tetragonal magnesium tungsten nitride Mg₃WN₄ (#121) / r2SCAN+rVV10 / volume of the unit cell (Z = 2) 205.3 Å³
trigonal SnSbBr (#156) / LDA / cell volume V 90.24 Å³ / number of formula units Z 1
hexagonal magnesium nickel germanide MgNi₆Ge₆ (#191) / r²SCAN / cell volume V 171.5 Å³ / number of atoms in the cell 13 / volume per atom 13.20 Å³
tetragonal lanthanum rhenium germanide LaRe₆Ge₂ (#123) / r²SCAN / unit cell volume 153.4 Å³ / number of formula units Z 1
orthorhombic Ta-Pt-Cu compound TaPtCu (#62) / r²SCAN / conventional cell volume 178.8 Å³ / number of formula units Z 4
trigonal cadmium zinc oxide Cd₃Zn₅O₈ (#156) / PET-MAD-S 1.6 (machine-learned potential) / volume of the conventional unit cell 213.3 Å³ / number of formula units Z 1 / volume per atom 13.33 Å³
tetragonal Re-Pt compound Re₄Pt₃ (#123) / r²SCAN / cell volume V 111.9 Å³ / number of formula units Z 1
triclinic KGaGe₂S₆ (#1) / r2SCAN+rVV10 / unit cell volume 235.3 Å³ / number of formula units Z 1
tetragonal Pt-Cu compound Pt₄Cu₅ (#139) / PBEsol / unit cell volume 234.9 Å³ / number of atoms in the cell 18 / volume per atom 13.05 Å³
monoclinic lithium calcium nickel fluoride LiCaNiF₆ (#15) / r2SCAN+U / cell volume 428.4 Å³ / number of formula units Z 4 / volume per atom 11.90 Å³
rhombohedral mercury zinc selenide Hg₃Zn₄Se₇ (#146) / HSE06 / cell volume (hexagonal axes, 42 atoms) 1077 Å³ / volume per atom 25.64 Å³
rhombohedral bismuth ruthenium iron oxide Bi₂RuFeO₆ (#146) / PBEsol / unit cell volume (hexagonal axes) 363.3 Å³ / number of atoms in the cell 30
cubic Ru-Pt-Rh-Al compound RuPtRhAl (#216) / HSEsol / unit cell volume 220.2 Å³ / number of atoms in the cell 16
hexagonal Y-Sc-Pd compound YScPd (#189) / r²SCAN / unit cell volume 207.4 Å³ / number of atoms in the cell 9
triclinic Ca₂Si₃GeO₁₀ (#2) / PBEsol / volume of the conventional unit cell 167.2 Å³ / number of atoms in the cell 16
cubic Ir-Cu-Be compound IrCuBe₂ (#225) / r²SCAN / cell volume V 163.2 Å³ / number of atoms in the cell 16 / volume per atom 10.20 Å³
tetragonal Nb-Ni compound NbNi₈ (#139) / PBEsol / unit-cell volume (18 atoms) 198.2 Å³ / volume per atom 11.01 Å³
hexagonal Hf-Ti-Mn-Al compound Hf₂TiMnAl₃ (#183) / r²SCAN (remark: doubtful) / volume of the unit cell 121.0 Å³ / number of atoms in the cell 7 / volume per atom 17.28 Å³
ZrAgIn2 (P4/mmm) / LDA / unit cell volume 78.41 Å³ / number of atoms in the cell 4
orthorhombic niobium platinum silicide NbPtSi (#62) / r²SCAN / conventional cell volume 182.3 Å³ / number of formula units Z 4
orthorhombic Ca-Mg-Pd compound Ca₂MgPd₂ (#71) / mBEEF / cell volume 231.4 Å³ / number of formula units Z 2 / volume per atom 23.14 Å³
trigonal tin silicide SnSi₃ (#156) / PBE / unit-cell volume 95.81 Å³ / number of formula units Z 1
Ti3C2N (I4/mmm) / LDA / conventional cell volume (Z = 2) 114.5 Å³
tetragonal Co-V-In compound Co₂VIn (#123) / r²SCAN / volume of the conventional unit cell 54.36 Å³ / number of atoms in the cell 4